Calculations on MgCrF₆ (space group R3̄, No. 148) (start: r²SCAN) with spin-polarised G₀W₀@r²SCAN (with r²SCAN+U's spin-orbit coupling added) yield a conduction band edge spin splitting (r2SCAN+G0W0 with SOC) of 1.34 eV and a position of the lowest empty d state relative to the CBM from r²SCAN-based G₀W₀ with spin-orbit coupling of 0.00 eV.